Computed values

Compound; Symmetry; Theory; Remark; Result
CsLuMgS3; Cmcm; DFT (r2SCAN); -; ε∞ (r2SCAN) 4.28
La4Bi2S9; Pnma; r2SCAN+rVV10; -; net spin moment 0.00 μB per atom
AcPtH2; P-6m2; DFT (r2SCAN); -; calculated band-gap energy 0.00 eV
RbWOCl5; P1; DD-r2SCANH with spin-orbit coupling; -; calculated band-gap energy 3.56 eV
TlCr3Se5; C2/m; DFT (r2SCAN); -; calculated smallest direct band-gap energy Eg,dir 0.75 eV
Rb4ICl3; Pm-3m; PBE+D3; -; "direction-averaged hole mass mh (harmonic mean) 1.395 m_e; excess enthalpy over a mechanical mixture of Fm-3m RbCl and Fm-3m RbI 34.45 meV per atom"
LaScBi2O6; R3; DFT (PBE); -; static relative permittivity 43.3
DyMg3; Fm-3m; DFT (r2SCAN); 4f moments left out; net spin moment 0.00 μB per atom